| Formula | Symmetry | Case | Theory | Remark | Result |
|---|---|---|---|---|---|
| 2H-Se$_{2}$W | P6$_{3}$/mmc | As interstitial (As$_{i}$) | r2SCAN+rVV10 with HSE06 band edges | further charges may be stable | unpaired electrons (charge +2) 1; unpaired electrons (charge 0) 1; unpaired electrons (charge -1) 0.00 |
| Li2YTl | Fm-3m | - | r2SCAN meta-GGA | - | states at the Fermi level 0.20 per eV per atom |
| Al in place of Ge or Si at the interface of NiSi0.5Ge0.5(010) on Si0.5Ge0.5(001) | - | 0.81×10¹⁴ per cm² | r2SCAN meta-GGA | an idealized interface; this method failed its lab check | segregation energy (from the interior of Si0.5Ge0.5) -1.28 eV; segregation energy (from the interior of NiSi0.5Ge0.5) 0.00 eV |
| MnS$_{2}$Sc$_{2}$Se$_{2}$ | Cm | at 300 K | r2SCAN meta-GGA | - | median free path (heat carriers) 20 nm; median speed (heat carriers) 2.7 km/s; median lifetime (heat carriers) 6.6 ps |